- Tc2Al [I4/mmm, no. 139]: r²SCAN interband ε2 (0.5 eV) 4.7, interband ε2 (0.75 eV) 7.3, interband ε2 (1 eV) 12, interband ε2 (1.25 eV) 15, interband ε2 (1.5 eV) 21, interband ε2 (2 eV) 29
- C17H20F2N4O3S [P1]: r2SCAN+rVV10 elastic constant (C24) -13.6 GPa, elastic constant (C25) -3.2 GPa, elastic constant (C26) 0.1 GPa, elastic constant (C34) -10.0 GPa, elastic constant (C35) -2.6 GPa, elastic constant (C36) 3.5 GPa
- Nb2SnC MAX phase [P6_3/mmc, no. 194]: r2SCAN+DMFT at 600 K with a fixed double counting magnetic ions' share of the states at the poorer edge of the gap by DMFT, taken as 0 if there is no gap or a wide band sets it 0.00 %
- LuFe6Ge6 [P6/mmm, no. 191]: r²SCAN formation energy -0.21 eV per atom
- Au2NiSn [R3m, no. 160], shear strain of +3.6% between the [1-100] and [0001] directions: HISS computed band gap 0.00 eV
- C2H3AgClN [P2_1/m, no. 11]: DD-r2SCANH computed band gap 5.89 eV
- AgYSSe [R3m, no. 160]: LDA computed smallest direct gap 1.934 eV
- Sn3O4 [P4_2/mbc, no. 135]: r²SCAN electron Frohlich coupling 1.11, electron polaron binding 61 meV, electron polaron mass 0.41 m_e, hole Frohlich coupling 2.28, hole polaron binding 128 meV